Computed values

We ran r2SCAN+rVV10 on Co2CuIn7 (space group I4/mmm) and found that its shear modulus G is 43 GPa and its Young's modulus is 110 GPa. We ran r²SCAN on Zr2AuGa3 (space group Cm) and found that its shear modulus G is 57.6 GPa, its Young's modulus is 150 GPa, its Poisson ratio is 0.31, its ρ_calc is 9.12 g/cm³, its bulk modulus (K) is 128 GPa and its universal anisotropy index A^U is 1.2. We ran r²SCAN on Li2Cu5Si4O14 (space group P-1) and found that its shear modulus G is 51.4 GPa, its Young's modulus is 127 GPa, its Poisson ratio is 0.24, its ρ_calc is 4.10 g/cm³, its bulk modulus (K) is 63.4 GPa and its universal anisotropy index A^U is 2.3. We ran r2SCAN+U on Ni2HfO5 (space group R32) and found that its shear modulus G is 21 GPa and its Young's modulus is 59 GPa. We ran r²SCAN on AgF (space group P63/mmc) and found that its shear modulus G is 11.8 GPa, its Young's modulus is 33.6 GPa, its Poisson ratio is 0.42, its ρ_calc is 7.43 g/cm³, its bulk modulus (K) is 61.2 GPa and its universal anisotropy index A^U is 1.5. In the lab, AgF (6-coordinated, Fm-3m) shows a bulk modulus of 61 GPa. In the lab, AgF (rock salt (B1), Fm-3m) shows a density of 7.076 g/cm³. We ran r2SCAN+rVV10 on Sn2AsTe (space group P-3m1) and found that its shear modulus G is 17.4 GPa, its Young's modulus is 47.3 GPa, its Poisson ratio is 0.36, its ρ_calc is 6.72 g/cm³, its bulk modulus (K) is 56.1 GPa and its universal anisotropy index A^U is 0.32. We ran r²SCAN on CaCoRhP2 (space group I-4m2) and found that its shear modulus G is 81.7 GPa, its Young's modulus is 200 GPa, its Poisson ratio is 0.22, its ρ_calc is 5.85 g/cm³, its bulk modulus (K) is 119 GPa and its universal anisotropy index A^U is 0.10. We ran r²SCAN on PbSn7 (space group P-43m) and found that its shear modulus G is 22 GPa and its Young's modulus is 56 GPa. When Pt3ZnB (space group P-62m) is calculated with r²SCAN, the shear modulus G is 49 GPa and the Young's modulus is 135 GPa. We ran r²SCAN on CaYAl6 (space group Pmm2) and found that its shear modulus G is 38.8 GPa, its Young's modulus is 97.1 GPa, its Poisson ratio is 0.25, its ρ_calc is 2.98 g/cm³, its bulk modulus (K) is 64.3 GPa and its universal anisotropy index A^U is 0.57. When Ta2Be3Zn (space group P63/mmc) is calculated with r2SCAN+rVV10, the shear modulus G is 125 GPa and the Young's modulus is 302 GPa. When YPdCuZn (space group R3m) is calculated with r²SCAN, the shear modulus G is 33.3 GPa, the Young's modulus is 88.8 GPa, the Poisson ratio is 0.33, the ρ_calc is 7.45 g/cm³, the bulk modulus (K) is 85.7 GPa and the universal anisotropy index A^U is 0.70.